Simulation summary

CuAg7Cd4 (space group P-3m1, trigonal)
functional: PET-OMat-S (machine-learned potential)
unit-cell volume: 233.2 Å³
number of atoms in the cell: 12

cubic AgNbO3
functional: LAK
volume of the conventional unit cell: 63.77 Å³
number of atoms in the cell: 5

γ-MgH2
functional: DFT-r2SCAN
conventional cell volume: 118.6 Å³
number of formula units Z: 4

CoAg3Al3 (space group R3m, rhombohedral)
functional: DFT-r2SCAN
unit-cell volume (hexagonal axes): 327.6 Å³
number of atoms in the cell: 21

ordered HgBr0.75Cl0.75I0.5 (space group Fmm2, orthorhombic)
functional: DFT (LDA)
cell volume V: 1466 Å³
number of atoms in the cell: 48

V5RuFe4 (space group P4/mmm)
functional: DFT-r2SCAN
remark: doubtful
cell volume V (Z = 1): 127.2 Å³

ordered Cd0.25Zn0.75S0.5Se0.5 (space group P3m1, trigonal)
functional: PET-OMat-S+D3(BJ) (machine-learned potential)
unit-cell volume (8 atoms): 179.2 Å³

HgZn5S5Te (space group P3m1, trigonal)
functional: Stillinger-Weber (force field)
unit-cell volume: 263.4 Å³
number of atoms in the cell: 12

GeO (space group Pca21, orthorhombic)
functional: r2SCAN+rVV10
conventional cell volume: 125.4 Å³
number of atoms in the cell: 8

CeZr (space group R-3m, rhombohedral)
functional: TPSS
conventional cell volume (hexagonal axes): 148.6 Å³
number of formula units Z: 3

SrBi2O4 (space group C2/m, monoclinic)
functional: r2SCAN+U
unit cell volume (Z = 6): 845.9 Å³
volume per atom: 20.14 Å³

Sr2Ga5Ge (space group Cmcm, orthorhombic)
functional: DFT-r2SCAN
unit-cell volume: 721.6 Å³
number of formula units Z: 4